Computed values

Compound; Space group; Functional; Result
Lu3InSe6; R-3, No. 148; r²SCAN+rVV10; volume of the conventional unit cell (hexagonal axes, 60 atoms) 1581 Å³
CdZn2Sb2; P-3m1, No. 164; DFT-PBEsol; "volume of the conventional unit cell 116.8 Å³; number of formula units Z 1"
WTe2; R3m; rVV10; "volume of the conventional unit cell (hexagonal axes) 242.6 Å³; number of atoms in the cell 9"
hexagonal close-packed platinum; -; EAM (force field); "volume of the conventional unit cell 30.48 Å³; number of atoms in the cell 2"
MgCd3S4; Pm-3m, No. 221; DFT (LDA); "volume of the conventional unit cell 148.5 Å³; number of formula units Z 1"
GeScInTe4; I-4m2, No. 119; DFT (LDA); "volume of the conventional unit cell 402.4 Å³; number of atoms in the cell 14; volume per atom 28.74 Å³"
ordered Mg0.25Cd0.5Hg0.25Se; Amm2, No. 38; DFT-PBEsol; "volume of the conventional unit cell 444.8 Å³; number of atoms in the cell 16"
Ruddlesden–Popper Sr3Ti2O7; -; PET-OMat-S (machine-learned potential); volume of the conventional unit cell (24 atoms) 318.1 Å³
GaB2N2P; Cm, No. 8; PET-OMat-S (machine-learned potential); "volume of the conventional unit cell (Z = 4) 322.2 Å³; volume per atom 13.43 Å³"
Ta3Cr5; P4/mmm, No. 123; HISS+SOC; "volume of the conventional unit cell 111.2 Å³; number of formula units Z 1"
Ba3MgO4; Amm2; DFT-r2SCAN; "volume of the conventional unit cell 316.6 Å³; number of atoms in the cell 16; volume per atom 19.79 Å³"
BaAl2ZrO6; P4/mmm; DFT-r2SCAN; "volume of the conventional unit cell 104.7 Å³; number of atoms in the cell 10"
Ti2PS2; R-3m, No. 166; r²SCAN+D3(BJ); "volume of the conventional unit cell (hexagonal axes) 262.7 Å³; number of formula units Z 3"
LiMnI3; C2/m, No. 12; r²SCAN+U+rVV10; volume of the conventional unit cell (Z = 4) 711.8 Å³
ordered AgPbBr0.5Cl2.5; Cm, No. 8; DFT-HSE06; volume of the conventional unit cell (20 atoms) 681.7 Å³
Pb8S5SeTe2; P2/m, No. 10; DFT-HSE06; "volume of the conventional unit cell 461.4 Å³; number of formula units Z 1"
Zr6Cu16Al7; Fm-3m, No. 225; DFT-r2SCAN; "volume of the conventional unit cell 1672 Å³; number of atoms in the cell 116"
Hf2FeZn; P4/mmm, No. 123; DFT-PBEsol; volume of the conventional unit cell (Z = 1) 64.59 Å³
HgMgS2; P3m1; MACE-MPA-0 (machine-learned potential); "volume of the conventional unit cell 100.6 Å³; number of formula units Z 1"
ZnPt2O3; I-4m2, No. 119; DFT-r2SCAN; volume of the conventional unit cell (12 atoms) 151.1 Å³
Mo4InB4; Pmmn, No. 59; DFT-r2SCAN; "volume of the conventional unit cell 214.6 Å³; number of atoms in the cell 18"
Ho5Mn2O12; C2/m, No. 12; r²SCAN+U; "volume of the conventional unit cell (38 atoms) 470.1 Å³; volume per atom 12.37 Å³"
TiNbRu2; P4/mmm, No. 123; AM05; "volume of the conventional unit cell 58.95 Å³; number of formula units Z 1"
BaZnAlSi2; I-4m2, No. 119; PET-MAD-S 1.6 (machine-learned potential); volume of the conventional unit cell (Z = 2) 208.2 Å³
Fe2MnPdNi4; P4/mmm, No. 123; DFT (LDA); volume of the conventional unit cell (8 atoms) 86.71 Å³
Al2SeO6; P42/mnm; r²SCAN+rVV10; "volume of the conventional unit cell 158.9 Å³; number of atoms in the cell 18"
W2Sn2SSe7; P3m1, No. 156; PBE+D3(BJ); "volume of the conventional unit cell 261.6 Å³; number of formula units Z 1; volume per atom 21.80 Å³"
SnCd7Se4Te4; Pm, No. 6; rev-vdW-DF2; "volume of the conventional unit cell 417.4 Å³; number of formula units Z 1; volume per atom 26.09 Å³"
TaPtGa; F-43m; DFT-r2SCAN; "volume of the conventional unit cell 217.9 Å³; number of atoms in the cell 12; volume per atom 18.16 Å³"
MgGa2GeN4; Pmn21, No. 31; DFT-r2SCAN; volume of the conventional unit cell (16 atoms) 184.6 Å³
Cs2NiTe2; P-1, No. 2; DFT-r2SCAN; "volume of the conventional unit cell (Z = 2) 414.8 Å³; volume per atom 41.48 Å³"
Ba9In3O2; P-3m1; DFT-r2SCAN; "volume of the conventional unit cell 521.6 Å³; number of formula units Z 1"